Computed values

CaGe [Cmcm] by DFT-r2SCAN -> unscreened Drude plasma energy 2.48 eV, minimum unscreened plasma energy over polarizations 1.66 eV, lowest plasmon energy 13.63 eV, solar absorptance at zero transmittance 59 %, light transmittance τ$_v$ of a 10 nm layer 27 %, hyperbolic spectral bandwidth Δ(ħω) 0.07 eV